Computed values

Ga vacancy in La2GaN3 [C2/c] was studied in r2SCAN with HSE06 band edges (remark: further charges may be stable), where its zero-phonon line (ZPL) for electron capture at q = +3 equals 1.37 eV, its reorganization energy for electron capture by the q = +3 defect equals 0.59 eV, its free-to-bound emission peak (radiative electron capture, initial q = +3) equals 0.77 eV and its FWHM at 300 K of the luminescence from electron capture by a centre of charge +3 equals 0.50 eV. Within r2SCAN with HSE06 band edges, Cl on O's site in tetragonal scheelite BiVO4 [I41/a] is found to have a ZPL (h⁺ capture at q = 0) of 2.23 eV, a lattice relaxation energy for hole capture by the 0 charge state of 0.80 eV, a mean phonon energy ħω for hole capture at q = 0 of 71 meV, a lower-bound Huang-Rhys factor for capture of a hole by the defect with charge 0 of 11.2, a classical hole capture barrier from the configuration coordinate diagram (initial charge 0) of 0.64 eV and a luminescence peak if a centre of charge 0 captures a hole radiatively of 1.43 eV.